HSE06 predicts that ScTiRh [P-62m, hexagonal] has an energy of formation of -0.75 eV/atom. r²SCAN predicts that TiGe2 on β-Ga2O3(100) has an interface energy of -1.41 J/m². PBEsol predicts that lead on the iron site (site 1 of 2) in FeSi2 (iron disilicide) [Cmce, orthorhombic] (1 in every 8 substituted) has a substitution energy of 6.98 eV. PBEsol predicts that KLiCdS2 [C2/m, monoclinic] has a transverse speed of sound in a polycrystal of 1.657 km/s and an elastic Debye temperature of 192.5 K. r²SCAN gives BaAg2Te2 [Pnma] an electronic permittivity by r2SCAN of 9.10. r²SCAN gives Zr6RuRh5 [Cmmm] a nearest neighbours (Zr–Rh) of 2.77 Å and a nearest neighbours (Zr–Ru) of 2.83 Å. PBEsol gives Sc2ZrAl6 [P6/mmm, hexagonal] a lowest optical phonon at the zone centre (negative if imaginary) of 140.3 cm⁻¹, a resistivity from phonons at 300 K (in the basal plane) of 31.59 μΩ cm, a resistivity from phonons at 300 K (along c) of 7.656 μΩ cm, an electron-phonon coupling constant λ of 0.215 and an electrons' mean free path at 300 K of 11.23 nm. r2SCAN+D3(BJ) predicts that a nanosheet of HfSeTe [C2/m, monoclinic] (3-layer slab) has a cleavage energy of 0.36 J/m2. r2SCAN+rVV10 gives CsSm2Ag3Te5 [Cmcm, orthorhombic] (T = 300 K) a frequency below which heat is carried (50%) of 21 cm-1 and a frequency below which heat is carried (90%) of 56 cm-1. HSE06+D3 predicts that C16H28N2O2Zn [C2] has a calculated band gap of 3.96 eV. r²SCAN gives BaPdS2O6 [C2/c, monoclinic] a lowest optical phonon at the zone centre (negative if imaginary) of 26.47 cm⁻¹, a mean electronic relative permittivity of 3.342 and a long-wavelength refractive index (mean over directions) of 1.828. r2SCAN+U predicts that CaFe2(PO4)2 [C2/c, monoclinic] has an electron mass (along b) of 6.4 m_e, an electron mass (at 15° from the normal to the bc plane) of 10 m_e and an electron mass (at 15° from c) of 24 m_e. r2SCAN+rVV10 predicts that KNpCl6 [P-31c] has a hole mass (in the ab plane) of 23 m_e. r²SCAN predicts that Sr3Ca2Zn2 [C2/m] has a quadrupole coupling size (Zn) of 7.35 MHz and a highest NQR line (Zn) of 2.14 MHz. r²SCAN gives CaAg2Zn10 [Fmmm, orthorhombic] a mean Bader basin volume (Ca) of 14.0 Å³, a mean Bader basin volume (Ag) of 18.7 Å³ and a mean Bader basin volume (Zn) of 15.9 Å³. r2SCAN with HSE06 band edges predicts that sulfur on the oxygen site in Li4UO5 [I4/m, tetragonal] (Wyckoff position 8h (0.09, 0.71, 0)) has a zero phonon line (electron capture at charge +1) of 3.04 eV, a relaxation energy (electron capture at charge +1) of 0.69 eV, a mean phonon energy (electron capture at charge +1) of 65 meV, a lower bound on the Huang Rhys factor (electron capture at charge +1) of 10.6, a classical barrier to nonradiative capture (electron capture at charge +1) of 2.01 eV and an emission peak if radiative (electron capture at charge +1) of 2.35 eV. HSE06 gives a complex of gallium on the aluminum site and hafnium on the aluminum site in theta-aluminium oxide a transition level above valence band (+1/-1) of 5.36 eV and a transition level below conduction band (+1/-1) of 1.21 eV. r2SCAN+rVV10 predicts that F-43m BeTe(100) on F-43m AlAs(100), fit 2 has a shortest distance across of 2.24 Å. r²SCAN gives TaWO5 [C2/c, monoclinic] a largest atomic moment of 0.37 μB, a magnetisation of 0.00 T and a lead of parallel spins over the best other order of -22 meV per magnetic atom. HSE06+D3(BJ) predicts that AsSe4SF [P1, triclinic] has a hole mass (harmonic mean over directions) of 0.603 m_e, a shear modulus (Hill average) of 8.85 GPa, a Young's modulus (Hill average) of 22.25 GPa, a highest zone-centre vibration of the computed cell of 539.8 cm⁻¹ and a Poisson's ratio (Hill average) of 0.256. r2SCAN with HSE06 band edges gives Nd on Cu's site in CuScS2 [P3m1] (in the growth that favours it most) (remark: further charges may be stable) a formation energy with Fermi level in mid gap of 2.94 eV. r2SCAN+rVV10 predicts that C24H24N10O2Pd [P-1, triclinic] has an electrons per atom (filled shells, Pd 4d) of 8.6, a band centre from the valence band top (filled shells, Pd 4d) of -2.20 eV, an electrons per atom (filled shells, C 2p) of 2.6, a band centre from the valence band top (filled shells, C 2p) of -5.77 eV, an electrons per atom (filled shells, O 2p) of 5.0 and a band centre from the valence band top (filled shells, O 2p) of -4.65 eV. r²SCAN gives sodium on the molybdenum site in Mo2GaC MAX phase (1 in every 16 substituted) a substitution energy of 1.10 eV. r2SCAN+rVV10 with HSE06 band edges predicts that iron on the indium site in chalcopyrite InAlAs2 has a transition level above valence band (0/-1) of 0.93 eV and a transition level below conduction band (0/-1) of 0.71 eV.